{"formula": "TaScN2", "sg": "#194", "xc": "r2SCAN", "unit cell volume (Z = 2) [Å³]": 85.76, "volume per atom [Å³]": 10.72}
{"formula": "AuCuI4", "sg": "#15", "xc": "HSE06", "conventional cell volume [Å³]": 900.0, "number of formula units Z": 4, "volume per atom [Å³]": 37.50}
{"formula": "YBaK2Se3Br", "sg": "#11", "xc": "r2SCAN", "unit cell volume [Å³]": 520.0, "number of atoms in the cell": 16}
{"formula": "PuU2Cs2Te6", "sg": "#12", "xc": "r2SCAN+rVV10", "conventional cell volume [Å³]": 955.7, "number of formula units Z": 2}